Rb3CuC4 [R-3m]
functional: r²SCAN, harmonic
ω_upper/ω_lower of the lowest phonon gap (r2SCAN, 1 if none): 1.26
zero-point energy (ZPE) calculated with r2SCAN: 59.3 meV/atom
r2SCAN vibrational entropy at 298 K: 288.8 J/(mol K)

trigonal zirconium molybdenum sulfide (Zr3Mo2S10) [P312]
functional: r²SCAN+rVV10, harmonic
ω_upper/ω_lower of the lowest phonon gap (r2SCAN, 1 if none): 1
zero-point energy (ZPE) calculated with r2SCAN: 46.4 meV/atom
r2SCAN vibrational entropy at 298 K: 378 J/(mol K)

Na3AsF6 [Aem2]
functional: r²SCAN+rVV10, harmonic
ω_upper/ω_lower of the lowest phonon gap (r2SCAN, 1 if none): 1.42
zero-point energy (ZPE) calculated with r2SCAN: 46.2 meV/atom
r2SCAN vibrational entropy at 298 K: 274 J/(mol K)
molar heat capacity at constant volume at 298 K (harmonic, r²SCAN): 216 J/(mol K)

ScAl2 [P6/mmm]
functional: r²SCAN, harmonic
ω_upper/ω_lower of the lowest phonon gap (r2SCAN, 1 if none): 1
zero-point energy (ZPE) calculated with r2SCAN: 44.6 meV/atom
r2SCAN vibrational entropy at 298 K: 74.1 J/(mol K)

tetragonal bismuth protactinium oxide (BiPaO4) [P4/mmm]
functional: r²SCAN, harmonic
ω_upper/ω_lower of the lowest phonon gap (r2SCAN, 1 if none): 1.02
zero-point energy (ZPE) calculated with r2SCAN: 51.7 meV/atom
r2SCAN vibrational entropy at 298 K: 153.0 J/(mol K)

orthorhombic rubidium scandium fluoride (RbScF4) [Cmc21]
functional: r²SCAN+rVV10, harmonic
ω_upper/ω_lower of the lowest phonon gap (r2SCAN, 1 if none): 1
zero-point energy (ZPE) calculated with r2SCAN: 44.8 meV/atom
r2SCAN vibrational entropy at 298 K: 176.4 J/(mol K)

cubic molybdenum technetium germanide (MoTc2Ge) [Fm-3m], at: X
functional: r²SCAN, harmonic
ω_upper/ω_lower of the lowest phonon gap (r2SCAN, 1 if none): 1
zero-point energy (ZPE) calculated with r2SCAN: 31.4 meV/atom
r2SCAN vibrational entropy at 298 K: 130.0 J/(mol K)
DFT-r2SCAN lowest phonon wavenumber at the X point of the Brillouin zone (< 0 if imaginary): 58 cm-1

hexagonal Pd-Ga-Sn compound Pd2GaSn [P63/mmc]
functional: r²SCAN, harmonic
ω_upper/ω_lower of the lowest phonon gap (r2SCAN, 1 if none): 1.11
zero-point energy (ZPE) calculated with r2SCAN: 23.0 meV/atom
r2SCAN vibrational entropy at 298 K: 161.2 J/(mol K)

rhombohedral WMg2Te2Cl4 [R3m]
functional: r²SCAN+rVV10, harmonic
ω_upper/ω_lower of the lowest phonon gap (r2SCAN, 1 if none): 1.05
zero-point energy (ZPE) calculated with r2SCAN: 34.7 meV/atom
r2SCAN vibrational entropy at 298 K: 283.5 J/(mol K)

BiHfTaS6 [R3]
functional: r²SCAN+rVV10, harmonic
ω_upper/ω_lower of the lowest phonon gap (r2SCAN, 1 if none): 1.21
zero-point energy (ZPE) calculated with r2SCAN: 36.6 meV/atom
r2SCAN vibrational entropy at 298 K: 295.2 J/(mol K)
molar heat capacity at constant volume at 298 K (harmonic, r²SCAN): 205.2 J/(mol K)

tetragonal cesium copper sulfide (CsCu4S3) [P4/mmm], element: Cu
functional: r²SCAN, harmonic
ω_upper/ω_lower of the lowest phonon gap (r2SCAN, 1 if none): 1.1
zero-point energy (ZPE) calculated with r2SCAN: 26.6 meV/atom
r2SCAN vibrational entropy at 298 K: 321.6 J/(mol K)
average vibrational frequency of Cu (r2SCAN): 98 cm-1
average force constant of the Cu atoms from the r2SCAN meta-GGA: 49 N/m
r2SCAN rms vibrational amplitude of Cu per Cartesian direction at 0 K: 0.0588 angstrom

tetragonal BiRa4AsO [I4mm]
functional: r²SCAN, harmonic
ω_upper/ω_lower of the lowest phonon gap (r2SCAN, 1 if none): 1.47
zero-point energy (ZPE) calculated with r2SCAN: 17.0 meV/atom
r2SCAN vibrational entropy at 298 K: 368.2 J/(mol K)

cubic dicalcium silicide (Ca2Si) [Fm-3m]
functional: r²SCAN+rVV10, harmonic
ω_upper/ω_lower of the lowest phonon gap (r2SCAN, 1 if none): 1
zero-point energy (ZPE) calculated with r2SCAN: 33.1 meV/atom
r2SCAN vibrational entropy at 298 K: 93.6 J/(mol K)
molar heat capacity at constant volume at 298 K (harmonic, r²SCAN): 69.9 J/(mol K)

L10 GaTi [P4/mmm]
functional: r²SCAN, harmonic
ω_upper/ω_lower of the lowest phonon gap (r2SCAN, 1 if none): 1
zero-point energy (ZPE) calculated with r2SCAN: 36.3 meV/atom
r2SCAN vibrational entropy at 298 K: 58.0 J/(mol K)

tetragonal barium silver oxide (BaAgO2) [P4/mmm]
functional: r²SCAN, harmonic
ω_upper/ω_lower of the lowest phonon gap (r2SCAN, 1 if none): 1
zero-point energy (ZPE) calculated with r2SCAN: 37.9 meV/atom
r2SCAN vibrational entropy at 298 K: 123.2 J/(mol K)
molar heat capacity at constant volume at 298 K (harmonic, r²SCAN): 90.4 J/(mol K)

TlRhSn2S6 [C2/m]
functional: r²SCAN+rVV10, harmonic
ω_upper/ω_lower of the lowest phonon gap (r2SCAN, 1 if none): 1.03
zero-point energy (ZPE) calculated with r2SCAN: 38.8 meV/atom
r2SCAN vibrational entropy at 298 K: 311 J/(mol K)

hexagonal sodium thallium sulfide (NaTlS2) [P63/mmc], element: Na
functional: r²SCAN, harmonic
ω_upper/ω_lower of the lowest phonon gap (r2SCAN, 1 if none): 1
zero-point energy (ZPE) calculated with r2SCAN: 27.1 meV/atom
r2SCAN vibrational entropy at 298 K: 150.8 J/(mol K)
average vibrational frequency of Na (r2SCAN): 133 cm-1
average force constant of the Na atoms from the r2SCAN meta-GGA: 25 N/m
r2SCAN rms vibrational amplitude of Na per Cartesian direction at 0 K: 0.0764 angstrom

rhombohedral calcium nickel oxide (Ca4NiO6) [R-3c], element: Ca
functional: r²SCAN, harmonic
ω_upper/ω_lower of the lowest phonon gap (r2SCAN, 1 if none): 1
zero-point energy (ZPE) calculated with r2SCAN: 62.6 meV/atom
r2SCAN vibrational entropy at 298 K: 201 J/(mol K)
average vibrational frequency of Ca (r2SCAN): 232 cm-1
average force constant of the Ca atoms from the r2SCAN meta-GGA: 145 N/m
r2SCAN rms vibrational amplitude of Ca per Cartesian direction at 0 K: 0.0459 angstrom

rhombohedral barium lutetium hafnium oxide (Ba3Lu2Hf3O12) [R3]
functional: r²SCAN, harmonic
ω_upper/ω_lower of the lowest phonon gap (r2SCAN, 1 if none): 1.02
zero-point energy (ZPE) calculated with r2SCAN: 53.8 meV/atom
r2SCAN vibrational entropy at 298 K: 490 J/(mol K)

trigonal lithium zirconium nitride (Li2ZrN2) [P-3m1]
functional: r²SCAN, harmonic
ω_upper/ω_lower of the lowest phonon gap (r2SCAN, 1 if none): 1
highest frequency in the r²SCAN phonon dispersion: 702 cm-1
r2SCAN wavenumber of the lowest Γ-point optical phonon (negative when imaginary): 200 cm-1
molar heat capacity at constant volume at 298 K (harmonic, r²SCAN): 88.5 J/(mol K)

LiAlP2S6 [P312], element: Li
functional: r²SCAN+rVV10, harmonic
ω_upper/ω_lower of the lowest phonon gap (r2SCAN, 1 if none): 1.12
zero-point energy (ZPE) calculated with r2SCAN: 52.4 meV/atom
r2SCAN vibrational entropy at 298 K: 240 J/(mol K)
average vibrational frequency of Li (r2SCAN): 207 cm-1
average force constant of the Li atoms from the r2SCAN meta-GGA: 19 N/m
r2SCAN rms vibrational amplitude of Li per Cartesian direction at 0 K: 0.1123 angstrom

CsCl-type iron monosilicide (FeSi)
functional: r²SCAN, harmonic
ω_upper/ω_lower of the lowest phonon gap (r2SCAN, 1 if none): 1
zero-point energy (ZPE) calculated with r2SCAN: 58.2 meV/atom
r2SCAN vibrational entropy at 298 K: 36.2 J/(mol K)
observed: FeSi (P213): standard entropy = 11 cal/(mol K) (298 K)

Li5Ga2 [R-3m]
functional: r²SCAN, harmonic
ω_upper/ω_lower of the lowest phonon gap (r2SCAN, 1 if none): 1.36
zero-point energy (ZPE) calculated with r2SCAN: 45.3 meV/atom
r2SCAN vibrational entropy at 298 K: 184.8 J/(mol K)

orthorhombic TaK2SbO6 [Imma], element: Sb
functional: r²SCAN, harmonic
ω_upper/ω_lower of the lowest phonon gap (r2SCAN, 1 if none): 1.09
zero-point energy (ZPE) calculated with r2SCAN: 62.8 meV/atom
r2SCAN vibrational entropy at 298 K: 214 J/(mol K)
average vibrational frequency of Sb (r2SCAN): 243 cm-1
average force constant of the Sb atoms from the r2SCAN meta-GGA: 559 N/m
r2SCAN rms vibrational amplitude of Sb per Cartesian direction at 0 K: 0.0278 angstrom